Compound	Symmetry	Case	Theory	Remark	Result
NbO(PO4)	P4/n	at 300 K	r²SCAN	-	phonon thermal conductivity (κph) 9.8 W/(m·K); kL (no isotope scattering) 9.8 W/(m·K); polycrystalline lattice thermal conductivity (100 nm grain size) 6.8 W/(m·K); lattice contribution to the thermal diffusivity 4.3 mm²/s; heat capacity at constant volume (Cv) 2.25 MJ/(m³ K); heat-capacity-weighted anharmonic linewidth (% of frequency) 1.4
BaCu2GeS4	P3121	holes	HSE06 + spin-orbit coupling	-	(PF/τ)_max (300 K) 5.3 ×10¹⁰ W/(m K² s); (PF/τ)_max (600 K) 11 ×10¹⁰ W/(m K² s)
calcium nitride bromide	R3̄m, rhombohedral	-	r²SCAN	-	electronic dielectric constant 4.56; ionic dielectric constant ε_ion 7.97; refraction index 2.13; birefringence Δn 0.033; normal-incidence reflectivity from ε∞ 0.131; high-frequency polarizability α∞ 10.5 Å³ per formula unit
BiInSe₂	C2/m, monoclinic	-	HSE06 + spin-orbit coupling	-	conductivity-to-relaxation-time ratio (undoped, most conductive direction, 300 K) 30 ×10¹⁸ per Ω m s; conductivity-to-relaxation-time ratio (undoped, most conductive direction, 600 K) 31 ×10¹⁸ per Ω m s; conductivity-to-relaxation-time ratio (undoped, most conductive direction, 900 K) 34 ×10¹⁸ per Ω m s; undoped conductivity-to-relaxation-time ratio in the second most conductive principal direction at 300 K 22 ×10¹⁸ per Ω m s; undoped conductivity-to-relaxation-time ratio in the second most conductive principal direction at 600 K 23 ×10¹⁸ per Ω m s; undoped conductivity-to-relaxation-time ratio in the second most conductive principal direction at 900 K 26 ×10¹⁸ per Ω m s
Zr₃Pt₄Si₄	Immm, orthorhombic	-	r²SCAN	-	intraband plasma frequency 1.65 eV; √⟨v_F²⟩ 3.21 ×10⁵ m/s; ρ0λ product 70.7 ×10⁻¹⁶ Ω m²; ħω_p,min 1.39 eV; ħω_p (max) 1.80 eV; ρλ product along the best axis 63.6 ×10⁻¹⁶ Ω m²
Y₂ZnAl	P4/mmm, tetragonal	-	SCAN	doubtful: it includes the strain energy of another functional's geometry	energy per atom referenced to the Fm3̄m structure -8.44 meV atom⁻¹
ScNb3S6	P6322	-	r²SCAN	-	energy offset between the first and second valence bands 0.34 eV
Y₂CoPt	Pmc2₁, orthorhombic	-	r²SCAN	-	electronic DOS at the Fermi energy 0.59 per eV per atom
NbCoRuAl	F-43m	-	r²SCAN	-	logarithmic derivative of the magnetic moment with respect to volume 1.41; bulk modulus 214 GPa
Sc₂MgIn₅	Pbam, orthorhombic	-	r²SCAN	-	elastic constant C44 42.4 GPa; elastic constant C55 43.5 GPa; elastic constant C66 37.3 GPa
ZrSnS₃	Pnma, orthorhombic	-	r2SCAN + spin-orbit coupling	The undoped crystal's own electrons and holes change the coefficient by 10 μV/K or more up to 10¹⁸ per cm³ at 900 K, and the second set's often at heavier doping and lower temperature too. Those values hang on the gap, and on giving electrons and holes the same relaxation time. r2SCAN usually makes a gap too narrow. HSE06 gives these bands a gap of 1.52 eV	ni at 600 K 2.8e+15 per cm³; ni at 900 K 2.1e+17 per cm³
NbRuPt	Cmcm, orthorhombic	-	r²SCAN	-	nearest-neighbour bond length d(Nb–Ru) 2.64 Å; Pt–Pt nearest-neighbor distance 2.76 Å
Mg₈NiZn₂	C2/m, monoclinic	-	r²SCAN	-	bulk modulus K 50 GPa
C11H9BrN2O2	P-1	-	r2SCAN+rVV10 shifted to the HSE06 gap	-	real part of the refractive index at 589 nm with the electric field 45° off the b axis 1.53; index of refraction at 38° to the a-axis for a wavelength of 589 nm 2.00; 589 nm refractive index for polarization 32° off the c-axis 2.17
Mg₂AuN	R3̄m, rhombohedral	-	r²SCAN	-	elastic constant C11 165 GPa; elastic constant C12 56.4 GPa; elastic constant C13 67.2 GPa; elastic constant C33 138 GPa; elastic constant C44 29.9 GPa; elastic constant C14 6.2 GPa
TiMoCo₆	P4/mmm, tetragonal	P4/mmm order with 67% unlike pairs	GAM	doubtful: it includes the strain energy of another functional's geometry	energy relative to the Fm3̄m ordering -4.918 meV atom⁻¹